Simulation summary

We ran r2SCAN meta-GGA on Zn2Ni9Hf in P4/mmm and found that its site moments (Hf) is -0.06 μB.
We ran r²SCAN with spin–orbit coupling on CoSc7Cl12 in R-3 (remark: The undoped crystal's own electrons and holes change the coefficient by 10 μV/K or more up to 10¹⁹ per cm³ at 300 K, up to 10²¹ at 600 K and up to 10²¹ at 900 K, and the second set's often at heavier doping and lower temperature too. Those values hang on the gap, and on giving electrons and holes the same relaxation time. r2SCAN usually makes a gap too narrow. HSE06 gives these bands a gap of 0.65 eV) and found that its undoped Seebeck coefficient (300 K) is 346 μV/K, its undoped Seebeck coefficient (600 K) is 212 μV/K and its undoped Seebeck coefficient (900 K) is 162 μV/K.
We ran HSE06 with spin–orbit coupling on AlBa3P3 in Cmce and found that its undoped carriers of each sign (900 K) is 4.6e+16 per cm³.
When Ga3IrNi4Y2 in P-4m2 is calculated with r2SCAN meta-GGA, the states at the Fermi level is 0.77 per eV per atom.
We ran PET-OMat-S (machine-learned potential) on Sn2Au3Pd2 in C2/m and found that its energy of formation is -0.26 eV/atom.
When Li3Y2ScS6 in C2/m is calculated with r2SCAN meta-GGA, the energy above hull is 7 meV/atom, the cohesive energy is 4.98 eV/atom and the density is 3.07 g/cm³.
When PtBaO3 in C2/m is calculated with r2SCAN meta-GGA, the volume is 15.4 Å³/atom.
We ran r2SCAN meta-GGA on ZnWO4 in P2/c (+2% uniaxial strain along [010]) and found that its energy relative to the unstrained cell is 1.880 meV/atom and its uniaxial stress, positive in tension is 2.677 GPa.
When Sn2Zn4CdMg5 in I4/mmm is calculated with HSE06 hybrid DFT, the volume is 20.1 Å³/atom.
We ran r²SCAN+rVV10 on CuAg2RbSe2 in Pnnm and found that its energy of formation is -0.45 eV/atom.
We ran MACE-MPA-0 (machine-learned potential) on BiAu2In in Pm (8 GPa) (remark: doubtful: it relaxed to a cell whose proportions differ from the given one's by over 8%) and found that its volume is 21.4 Å³/atom.
We ran r²SCAN with HSE06 band edges on interstitial Bi in Bi12TiO20 in I23 (remark: further charges may be stable) and found that its transition level above valence band (+3/+1) is 2.50 eV and its transition level below conduction band (+3/+1) is 1.03 eV.
When GaNiFeTi in F-43m is calculated with r2SCAN meta-GGA, the shear modulus is 87.3 GPa, the Young's modulus is 223 GPa, the Poisson ratio is 0.28, the density is 7.71 g/cm³, the hydrostatic bulk modulus is 168 GPa and the universal anisotropy index is 0.57.
When Ni(BrO4)2·6H2O in P-3 is calculated with r²SCAN+rVV10, the distance to the next valence band of its spin is 0.00 eV and the distance to the valence top of the other spin is 0.13 eV.
When NiTa4Ge in I422 is calculated with r2SCAN meta-GGA, the volume is 16.1 Å³/atom.
We ran r2SCAN meta-GGA on ZnY4N2S in P-6m2 and found that its nearest neighbours (Y–N) is 2.40 Å, its nearest neighbours (Y–S) is 2.80 Å and its nearest neighbours (Y–Zn) is 3.02 Å.
When Pb2Rb3Br5Cl2 in I4/mmm is calculated with r²SCAN+rVV10, the volume is 39.9 Å³/atom.
We ran HSEsol on Mg2CdZn2Te5 in I-4m2 and found that its mean electron mass is 0.14 m_e.
We ran r2SCAN meta-GGA on BaSc3B4O12 in R32 and found that its rms displacement at 298 K (O, c) is 0.107 Å and its rms displacement at 298 K (O, perpendicular to c) is 0.088 Å.
When K2P2S6 in Immm is calculated with r²SCAN+rVV10, the volume is 25.2 Å³/atom.
When SnPa3K4O12 in Im-3m is calculated with r2SCAN meta-GGA, the mean Bader charge (K) is 0.85 e, the mean Bader charge (Pa) is 2.96 e, the mean Bader charge (Sn) is 2.54 e and the mean Bader charge (O) is -1.24 e.
We ran AM05 on KNaMg2Bi2 in P4mm and found that its energy of formation is -0.40 eV/atom.
When monolayer PbI2 on Cu(111) is calculated with r²SCAN+rVV10, the unrelaxed work of separation is 0.417 J/m², the spacing is 2.837 Å, the work function of the contact is 4.940 eV and the change of vacuum level on adding the sheet is -0.956 eV.
We ran rVV10 on a 2D sheet of SnSiTe3 in P-31m (2-layer) and found that its cleavage energy is 0.42 J/m2.
When NiPtCo2 in I4/mmm (-3% (100) biaxial strain) is calculated with HSE06 hybrid DFT, the calculated band gap is 0.00 eV.
When Rh5Ca2B4 in Fmmm is calculated with r2SCAN meta-GGA (remark: without LO-TO splitting), the top optical phonon is 724 cm-1.
We ran r2SCAN meta-GGA on the (10-11) NiMn3 surface in P6_3/mmc (outermost layer MnNi, subsurface MnNi) and found that its work function is 3.99 eV.
When Dy2SrO4 in Pnma is calculated with r2SCAN meta-GGA, the field gradient Vzz (Sr) is 2.13 ×10²¹ V/m², the field gradient's asymmetry (Sr) is 0.85, the quadrupole coupling size (Sr) is 15.7 MHz and the highest NQR line (Sr) is 2.46 MHz.
We ran r2SCAN meta-GGA on La3CaS4 in Cmmm and found that its volume is 25.0 Å³/atom.
We ran r²SCAN+rVV10 on C2H5Cl in P21/c and found that its shear modulus is 4.7 GPa, its Young's modulus is 11.9 GPa, its Poisson ratio is 0.28, its density is 1.34 g/cm³, its hydrostatic bulk modulus is 8.9 GPa and its universal anisotropy index is 0.97.
We ran r2SCAN meta-GGA on Zn2Y3Si in P4/mmm (constrained to the Y3Zn2Ga lattice) (remark: without LO-TO splitting) and found that its top optical phonon is 245 cm-1.
We ran DFT (PBEsol) on CeRbS2 in R-3m (shear strain of +2.25% between the [11-20] and [0001] directions) and found that its net moment is 0.25 μB/atom.